{"formula": "CdHgZn3S5", "sg": "R3m", "xc": "SevenNet-0 (machine-learned potential)", "unit cell volume (hexagonal axes) [Å³]": 679.7, "number of atoms in the cell": 30, "volume per atom [Å³]": 22.66}
{"formula": "Sn2Zn2Se3Te", "sg": "Pmmm", "xc": "PET-OMat-S (machine-learned potential)", "unit cell volume [Å³]": 201.3, "number of formula units Z": 1, "volume per atom [Å³]": 25.17}
{"formula": "PdPtAgAl", "sg": "I4/mmm", "xc": "PBEsol", "unit cell volume [Å³]": 237.3, "number of formula units Z": 4}
{"formula": "NbO2(ClO2)", "sg": "C2", "xc": "r2SCAN+rVV10", "unit cell volume (24 atoms) [Å³]": 356.2}
{"formula": "iron ruthenium phosphide (FeRuP2)", "sg": "C2", "xc": "HSE06", "unit cell volume [Å³]": 99.56, "number of atoms in the cell": 8}
{"formula": "vanadium sulfide (V17S32)", "sg": "P-1", "xc": "r2SCAN", "unit cell volume [Å³]": 892.8, "number of atoms in the cell": 49, "volume per atom [Å³]": 18.22}
{"formula": "GeSnSTe", "sg": "C2/m", "xc": "PBEsol", "unit cell volume (16 atoms) [Å³]": 393.8}
{"formula": "Ag3Te6BrCl2", "sg": "P1", "xc": "HSE06", "unit cell volume [Å³]": 362.3, "number of atoms in the cell": 12}
{"formula": "lithium oxide (Li2O)", "sg": "Pn-3m", "xc": "PBE", "unit cell volume [Å³]": 74.08, "number of formula units Z": 2}
{"formula": "Ba12RhPd5 intermetallic", "sg": "C2/m", "xc": "r2SCAN+rVV10", "unit cell volume (Z = 2) [Å³]": 1595}
{"formula": "cesium thulium cadmium telluride (CsTmCdTe3)", "sg": "Cmcm", "xc": "LDA", "unit cell volume [Å³]": 812.4, "number of atoms in the cell": 24, "volume per atom [Å³]": 33.85}
{"formula": "Cd3SeTe2", "sg": "P3m1", "xc": "PBEsol", "unit cell volume [Å³]": 386.0, "number of formula units Z": 2}